Simulation summary

GFN1-xTB (tight binding) run on BAs [P63/mmc] finished: volume of the conventional unit cell (4 atoms) = 68.45 Å³
PET-OMAD-S (machine-learned potential) run on cubic SnSi7 [P-43m] finished: volume of the conventional unit cell = 172.5 Å³, number of formula units Z = 1, volume per atom = 21.56 Å³
r²SCAN+rVV10 run on monoclinic USr2Rb3S6 [C2/m] finished: volume of the conventional unit cell = 704.6 Å³, number of atoms in the cell = 24, volume per atom = 29.36 Å³
PBE+U run on hexagonal Cr3Co2O8 [P63mc] finished: volume of the conventional unit cell (Z = 2) = 268.3 Å³
LDA run on trigonal B2AlAs3 [P3m1] finished: volume of the conventional unit cell (Z = 2) = 193.3 Å³
r2SCAN run on rhombohedral ThLuS2 [R-3m] finished: volume of the conventional unit cell (hexagonal axes, 12 atoms) = 257.2 Å³
r²SCAN+U run on NaMnO2 [Pmmn] finished: volume of the conventional unit cell = 86.24 Å³, number of atoms in the cell = 8
HSE06 run on rhombohedral Nb3BeTa2 [R-3m] finished: volume of the conventional unit cell (hexagonal axes) = 302.5 Å³, number of formula units Z = 3
PBEsol run on monoclinic Cr2Sr3O8 [C2] finished: volume of the conventional unit cell = 352.4 Å³, number of atoms in the cell = 26, volume per atom = 13.55 Å³
PET-MAD-S 1.6 (machine-learned potential) run on tetragonal PbSnCd2P4 [I-4] finished: volume of the conventional unit cell = 419.9 Å³, number of formula units Z = 2
PET-OMAD-S (machine-learned potential) run on MgScYAl [F-43m] finished: volume of the conventional unit cell (16 atoms) = 356.0 Å³, volume per atom = 22.25 Å³
PET-OMAD-S (machine-learned potential) run on tetragonal SnI2 (tin(II) iodide) [P42/mnm] finished: volume of the conventional unit cell (Z = 2) = 254.3 Å³
revPBE run on orthorhombic InZnY [Imma] finished: volume of the conventional unit cell = 275.7 Å³, number of atoms in the cell = 12, volume per atom = 22.97 Å³
r2SCAN run on tetragonal BiPd4Sr2Sb3 [P-4m2] finished: volume of the conventional unit cell = 239.4 Å³, number of formula units Z = 1
r2SCAN run on monoclinic Ga2InP3 [Cm] finished: volume of the conventional unit cell = 525.7 Å³, number of formula units Z = 4, volume per atom = 21.91 Å³
PBE run on zincblende indium bismuthide finished: volume of the conventional unit cell (8 atoms) = 322.1 Å³, volume per atom = 40.26 Å³